Simulation summary

r²SCAN+rVV10 gives elpasolite Cs2LiEuCl6 a separation of the two highest valence bands in the VBM spin channel of 0.00 eV and an energy separation between the spin-up and spin-down valence-band maxima of 0.17 eV. r²SCAN+rVV10 gives CmI3 (space group R-3, no. 148) a separation of the two highest valence bands in the VBM spin channel of 0.04 eV. r²SCAN+U gives V3MoO6 (space group R3, no. 146) a separation of the two highest valence bands in the VBM spin channel of 0.00 eV. DFT (r2SCAN) gives CuCrTiS4 (space group P2, no. 3) a separation of the two highest valence bands in the VBM spin channel of 0.30 eV.